Computed values

Compound	Symmetry	Method	Result
NiPd4AlAs	P4/mmm	r²SCAN	convex hull distance ΔE_hull 35 meV/atom; cohesion energy 4.45 eV atom⁻¹; Fermi-level density of states 0.17 per eV per atom; Sommerfeld parameter γ from the bare DOS at E_F 2.73 mJ/(mol K²); mass density 9.46 g/cc
Y6SnTe5	C2/m	r2SCAN+rVV10	convex hull distance ΔE_hull 6 meV/atom; cohesion energy 5.00 eV atom⁻¹; Fermi-level density of states 0.46 per eV per atom; Sommerfeld parameter γ from the bare DOS at E_F 13.1 mJ/(mol K²); mass density 6.11 g/cc; formation energy per atom including spin-orbit coupling -1.489 eV atom⁻¹